Computed values

[DFT (r2SCAN)] CoAuO2 [P6_3/mmc]: magnetization M = 0.0 μB/atom
[DFT (r2SCAN)] Gd2Ir3Ga [R-3m]: magnetization M = 2.4 μB/atom
[DFT (r2SCAN)] Rb3NiO2 [P4_12_12]: magnetization M = 0.2 μB/atom
[DFT (PBEsol)] Fe5Co2Ni5 [C2/m], shear strain of +2.25% between the [010] and [001] directions: magnetization M = 1.6 μB/atom
[DFT (r2SCAN)] Fe2P2O7, (010) film, about 12 Å thick, with Co for the outermost Fe: magnetization M = 0.7 μB/atom
[DFT (r2SCAN)] Ca3MnN4 [Pnma]: magnetization M = 0.1 μB/atom
[DFT (r2SCAN)] CoNiBeSi [P2_1] (remark: the magnetic order is undecided): magnetization M = 0.2 μB/atom
[DFT (r2SCAN)] K2CaP2O6 [C2/m]: magnetization M = 0.0 μB/atom